First-principles data

- Sr$_{2}$BiSbO$_{6}$ (space group P2$_{1}$/c, #14): r2SCAN shifted to the HSE06 gap index of refraction at 589 nm for light polarized 17° from the c-axis 2.16, b-axis refractive index at 589 nm 2.18, real part of the refractive index at 589 nm with the electric field 18° off the a axis 2.18
- GaAl$_{2}$N$_{3}$ (space group Cc, #9): DFT (r2SCAN) m$_{h}$ at 16° to the (001) plane normal 1.0 m_e, effective hole mass along a direction 16° from the a axis 1.4 m_e, m$_{h}$* along b 1.7 m_e
- WO3 (space group P21/c): hybrid DFT (HSE06) calculated electronic band gap 2.9 eV; vs experimental value: WO3 (phase not stated): band gap = 2.7 eV (indirect, approximate)
- La$_{2}$IrAu$_{3}$Ge$_{4}$ (space group P4mm, #99): DFT (r2SCAN) intrinsic resistivity at 300 K 29 μΩ cm
- Er$_{2}$Cu$_{2}$In (space group P4/mbm, #127): DFT (r2SCAN) 5d-projected local density of states at the Fermi level per eV per erbium atom 1.13, 3d-projected local density of states at the Fermi level per eV per copper atom 0.095, 5s-projected local density of states at the Fermi level per eV per indium atom 0.021, 5p-projected local density of states at the Fermi level per eV per indium atom 0.51
- hcp erbium metal: DFT (LDA) B$_{0}$ 48 GPa; vs experimental value: bulk modulus = 46.4 GPa (hexagonal, single crystal, 173 K, adiabatic, from single-crystal elastic constants, Voigt average)
- BaCaMgCl$_{6}$ (space group P$\bar{3}$1c, #163): r2SCAN+rVV10 shifted to the HSE06 gap ordinary-ray index of refraction at a wavelength of 589 nm 1.69, RI at 589 nm (along c) 1.68
- β-Al$_{0.5}$In$_{0.25}$Ga$_{1.25}$O$_{3}$–β-Ga$_{1.75}$In$_{0.25}$O$_{3}$ heterointerface on β-Ga$_{2}$O$_{3}$(001): a dielectric-dependent hybrid with spin–orbit coupling (remark: this method failed a lab check: barrier for holes) valence band lineup (β-Al0.5In0.25Ga1.25O3 measured from β-Ga1.75In0.25O3) 0.027 eV
- Mg$_{2}$TeSe (space group P$\bar{4}$m2, #115): hybrid DFT (HSE06) calculated electronic band gap 2.8 eV
- BaSr$_{3}$Ga$_{4}$Si$_{4}$ (space group P$\bar{6}$m2, #187): GAM formation enthalpy -0.2 eV atom⁻¹
- Cu$_{2}$GaAlTe$_{4}$ (space group I$\bar{4}$2m, #121): r2SCAN+rVV10 electric field gradient V$_{zz}$ at Cu -0.93 ×10²¹ V/m², asymmetry parameter of the electric field gradient at Cu 0.00, magnitude of the Cu quadrupole coupling constant 4.92 MHz, highest Cu NQR frequency 2.46 MHz, electric field gradient V$_{zz}$ at Ga 0.33 ×10²¹ V/m², asymmetry parameter of the electric field gradient at Ga 0.00
- BaPbSi$_{2}$O$_{6}$ (space group Cmcm, #63), electrons as charge carriers: HSE06 with spin–orbit coupling thermopower S with 1e+18 carriers/cm³ at 300 K -631 μV K⁻¹, thermopower S with 1e+19 carriers/cm³ at 300 K -433 μV K⁻¹, thermopower S with 1e+20 carriers/cm³ at 300 K -237 μV K⁻¹, thermopower S with 1e+21 carriers/cm³ at 300 K -59 μV K⁻¹
- Ga2AlO4 (space group R3m): DFT (r2SCAN) formation enthalpy -2.4 eV atom⁻¹
- ScRh$_{3}$C(111) surface (space group Pm$\bar{3}$m, #221), top layer a half layer of C, then ScRh$_{3}$: DFT (r2SCAN) mean tensile surface stress (τ$_{11}$ + τ$_{22}$)/2 1.8 N/m
- RhPdZnSn (space group F$\bar{4}$3m, #216): DFT (r2SCAN) ε$_{2}$^inter(3 eV) 10, ε$_{2}$^inter(5 eV) 9.6
- melt-quenched amorphous silicon boron oxynitride (Si$_{0.78}$B$_{0.22}$O$_{0.849}$N$_{0.694}$): r2SCAN+rVV10 (remark: a learned potential made the glass; the cells have voids) ion-clamped dielectric constant 2.98, total static dielectric constant 5.74